Computed values

With DFT (r2SCAN), we obtain for Zr2GaAl5 (Pbam) an atomic volume of 17.0 Å3/atom.
Calculations on CaPdSn₂ (P2₁/m, no. 11) with DFT (r2SCAN) yield an atomic volume of 24.7 Å3/atom.
With DFT (PBEsol), we obtain for GaSc₂N₃ (Imm2, no. 44) an atomic volume of 13.3 Å3/atom.
With DFT (PBEsol), we obtain for PbSn (R-3m) an atomic volume of 38.1 Å3/atom.
With r²SCAN+rVV10, we obtain for K₂HfTeSe₂ (Cmcm, no. 63) an atomic volume of 32.8 Å3/atom.
Calculations on AlMo(BO₃)₂ (R32, no. 155) with r²SCAN+U yield an atomic volume of 9.0 Å3/atom.
Calculations on C₁₈H₁₂ClN₅ (P1̄, no. 2) with r²SCAN+rVV10 yield an atomic volume of 10.3 Å3/atom.
Calculations on AgP₃Se₆ (C2, no. 5) with r²SCAN+rVV10 yield an atomic volume of 23.9 Å3/atom.
Calculations on Hf2ZrVMn2Si4 (Cm) (+1.6% uniaxial strain along [010]) with hybrid DFT (HSE06) yield an atomic volume of 15.2 Å3/atom.
Calculations on FrK5Br6 (C2/m) with r²SCAN+rVV10 yield an atomic volume of 37.5 Å3/atom.
Calculations on YAu₃ (Pmmn, no. 59) with MACE-MPA-0 (a learned potential that was trained on PBE), at its own relaxed structure and not DFT's yield an atomic volume of 20.3 Å3/atom.
Calculations on Mo₂SnC (R3m, no. 160) with GAM yield an atomic volume of 14.5 Å3/atom.